compound; space group; method; result
CdMgSSe; Pm, no. 6; r2SCAN meta-GGA; "cell volume V 205.8 Å³; number of formula units Z 2"
Ga2AlAs3; C222; GAM; "unit cell volume (Z = 4) 588.2 Å³; volume per atom 24.51 Å³"